{"compound": "Pt2Be intermetallic", "space_group": "I4/mmm", "method": "r2SCAN meta-GGA", "electrical resistivity of a square nanowire 8 nm wide at room temperature (r2SCAN) [μΩ-cm]": 9.5}
{"compound": "sodium calcium palladium hydride NaCaPd2H4", "space_group": "P4/mmm", "method": "r2SCAN meta-GGA", "electrical resistivity of a square nanowire 8 nm wide at room temperature (r2SCAN) [μΩ-cm]": 9.2}
{"compound": "rocksalt YSb", "method": "r2SCAN meta-GGA", "electrical resistivity of a square nanowire 8 nm wide at room temperature (r2SCAN) [μΩ-cm]": 94.1}
{"compound": "palladium gold thallium selenide Pd3AuTl2Se", "space_group": "P4/nmm", "method": "r2SCAN meta-GGA", "electrical resistivity of a square nanowire 8 nm wide at room temperature (r2SCAN) [μΩ-cm]": 65.1}
{"compound": "lanthanum thorium arsenide La3ThAs4", "space_group": "Pm-3m", "method": "r2SCAN meta-GGA", "electrical resistivity of a square nanowire 8 nm wide at room temperature (r2SCAN) [μΩ-cm]": 50.3}
{"compound": "WP", "space_group": "P-6m2", "method": "r2SCAN meta-GGA", "electrical resistivity of a square nanowire 8 nm wide at room temperature (r2SCAN) [μΩ-cm]": 14.8}
{"compound": "yttrium rhodium carbide YRh3C", "space_group": "Pm-3m", "method": "r2SCAN meta-GGA", "electrical resistivity of a square nanowire 8 nm wide at room temperature (r2SCAN) [μΩ-cm]": 175.1}
{"compound": "titanium molybdenum sulfide TiMoS2", "space_group": "P-6m2", "method": "r2SCAN meta-GGA", "electrical resistivity of a square nanowire 8 nm wide at room temperature (r2SCAN) [μΩ-cm]": 34.6}